Simulation summary

[r2SCAN+rVV10] triclinic SrSbS₂F [P-1, no. 2], electron self-trapping (remark: no self-trapped carrier was found): trapping energy E_trap = 0.00 eV
[r2SCAN+rVV10] monoclinic Ca₂BiF [P2₁/c, no. 14], electron self-trapping (remark: no self-trapped carrier was found): trapping energy E_trap = 0.00 eV
[DFT (r2SCAN)] monoclinic LaSiP₃ [P2₁/c, no. 14], electron self-trapping (remark: no self-trapped carrier was found): trapping energy E_trap = 0.00 eV
[DFT (r2SCAN)] thortveitite-type indium disilicate, self-trapped hole (STH): trapping energy E_trap = 0.91 eV, trap level above the valence band edge = 2.24 eV, distortion energy E_dist = 1.33 eV, migration barrier = 0.40 eV
[DFT (r2SCAN)] ScIn(BO3)2 [R-3], self-trapped hole: trapping energy E_trap = 0.54 eV, trap level above the valence band edge = 1.71 eV, distortion energy E_dist = 1.17 eV